Calculations on hole carriers in La2 O3 (No. 167) with HSE06+SOC yield a maximum power factor per unit relaxation time (PF/τ) at room temperature of 34 ×10¹⁰ W/(m K² s), a maximum power factor per unit relaxation time (PF/τ) at 600 K of 49 ×10¹⁰ W/(m K² s) and a maximum power factor per unit relaxation time (PF/τ) at 900 K of 51 ×10¹⁰ W/(m K² s).
With r²SCAN, we obtain for Nb2 O4 Si1 (No. 227) a formation energy from the elements of -2.31 eV per atom.
Calculations on Mg1 Rh2 (No. 194) with r2SCAN+rVV10 yield a spin polarization of the current (negative for minority spin) of 0.00 %, an rms electron velocity at the Fermi level of 4.72 10⁵ m/s, a smallest principal plasma frequency of 3.39 eV, a ρλ product of 10.7 10⁻¹⁶ Ω m², a ρλ figure of merit along the optimum axis of 9.2 10⁻¹⁶ Ω m² and a resistivity–mean free path product along the least favorable axis of 16.3 10⁻¹⁶ Ω m².
Calculations on conduction-band electrons in As2 Ge1 Te4 (No. 166) with r2SCAN+SOC (remark: The undoped crystal's own electrons and holes change the coefficient by 10 μV/K or more up to 10¹⁸ per cm³ at 300 K, up to 10¹⁹ at 600 K and up to 10²⁰ at 900 K, and the second set's often at heavier doping and lower temperature too. Those values hang on the gap, and on giving electrons and holes the same relaxation time. r2SCAN usually makes a gap too narrow. HSE06 gives these bands a gap of 0.31 eV) yield a maximum power factor per unit relaxation time (PF/τ) at room temperature of 46 ×10¹⁰ W/(m K² s).
Calculations on La1 N2 O1 Ta1 (No. 69) (-3% [100] uniaxial strain) with GGA-PBEsol (remark: doubtful) yield a CBM effective mass of 0.21 m_e.
With r2SCAN with HSE06's shift, we obtain for melt-quenched amorphous IGTO (Sn:Ga:In = 46:38:16) (remark: a learned potential made the glass) an index of refraction at 633 nm of 2.033.
With r2SCAN+rVV10 with HSE06 band edges, we obtain for Se on Bi's site in Bi4Se3S3 (Pmc21) (site 2b at 0.5 0.21 0.65, in the growth that favours it most) a formation energy at the VBM for charge state +1 of -0.13 eV, a formation energy at the VBM for charge state 0 of 1.00 eV and a formation energy at the VBM for charge state -1 of 1.93 eV.
Calculations on AuCu5 (P4/mmm) with BLYP yield a DOS near EF (about ±0.2 eV) of 0.271 states/eV per atom.